We ran r²SCAN on BaPbGeO<sub>4</sub> (P2<sub>1</sub>2<sub>1</sub>2<sub>1</sub>, orthorhombic) and found that its unit cell volume is 489.2 Å³ and its number of formula units Z is 4.
We ran r²SCAN on AlAs₂Ga₂InSb₂ (Pm, no. 6) and found that its unit cell volume (8 atoms) is 217.5 Å³ and its volume per atom is 27.18 Å³.
When FeAl<sub>7</sub>Nb<sub>8</sub>O<sub>32</sub> (Pm, monoclinic) is calculated with r²SCAN, the unit cell volume is 570.2 Å³, the number of atoms in the cell is 48 and the volume per atom is 11.88 Å³.
We ran GGA-PBEsol on Sr<sub>3</sub>As<sub>2</sub> (P-3m1, trigonal) and found that its unit cell volume is 157.8 Å³ and its number of formula units Z is 1.
When Y<sub>6</sub>AgIn<sub>2</sub> (P4<sub>2</sub>/mnm, tetragonal) is calculated with r²SCAN, the unit cell volume (18 atoms) is 508.7 Å³.
We ran r²SCAN on CsCd<sub>3</sub>ScS<sub>5</sub> (R3m, rhombohedral) and found that its unit cell volume (hexagonal axes) is 771.6 Å³ and its number of formula units Z is 3.
When In<sub>2</sub>GaAlO<sub>6</sub> (Cm, monoclinic) is calculated with MACE-MPA-0 (machine-learned potential), the unit cell volume is 240.2 Å³ and the number of formula units Z is 2.
We ran SCAN on VPd<sub>3</sub> (Pm-3m, cubic) and found that its unit cell volume is 57.32 Å³ and its number of formula units Z is 1.